Calculated properties

Q: What does PET-OMat-S (machine-learned potential) give for AuMnSb (space group I$\bar{4}$m2)?
A: The unit cell volume (Z = 2) is 135.1 Å³.

Q: What does rVV10 give for Hf$_3$Zr$_2$S$_6$Se$_4$ (space group P3m1)?
A: The unit cell volume is 361.0 Å³ and the number of formula units Z is 1.

Task: estimate the PET-OMAD-S (machine-learned potential) result for Ti2MoPt (space group Fm-3m).
Answer: unit cell volume (16 atoms) 240.4 Å³

Task: estimate the OFR2 result for TlBiTe$_2$ (thallium bismuth telluride) (space group R$\bar{3}$m).
Answer: unit cell volume (hexagonal axes, Z = 3) 410.2 Å³

Task: estimate the RPBE result for MgZn$_2$O$_3$ (space group Cmc2$_1$).
Answer: unit cell volume (24 atoms) 306.6 Å³

Q: What does r2SCAN give for AgCuPuS$_3$ (space group P$\bar{1}$)?
A: The unit cell volume is 291.8 Å³ and the number of atoms in the cell is 12.

Task: estimate the SevenNet-0 (machine-learned potential) result for MgTaPt$_6$ (space group P4/mmm).
Answer: unit cell volume (8 atoms) 126.5 Å³

Task: estimate the rVV10 result for Pt$_4$O$_4$SeS$_3$ (space group P3m1).
Answer: unit cell volume (Z = 1) 181.1 Å³

Q: What does r2SCAN+rVV10 give for SrScC3 (space group C2/m)?
A: The unit cell volume is 290.0 Å³, the number of formula units Z is 4 and the volume per atom is 14.50 Å³.

Q: What does PET-OMat-S (machine-learned potential) give for Pb₃SSeTe (space group Imm2)?
A: The unit cell volume is 370.2 Å³ and the number of formula units Z is 2.

Q: What does r2SCAN+rVV10 give for half-Heusler FeTiTe?
A: The unit cell volume is 197.8 Å³ and the number of formula units Z is 4.

Task: estimate the r2SCAN result for Cu$_2$Ni$_3$Pd$_2$ (space group Cm).
Answer: unit cell volume 170.6 Å³ and number of formula units Z 2